{"formula": "rhombohedral CsLi2LaI6", "sg": "R-3, rhombohedral", "xc": "r2SCAN+rVV10 shifted to the HSE06 gap", "long-wavelength refractive index": 1.81, "electronic dielectric constant": 3.28, "refractive index at 589 nm": 1.86, "long-wavelength refractive-index anisotropy": 0.022, "birefringence (λ = 589 nm)": 0.028, "reciprocal dispersive power": 24}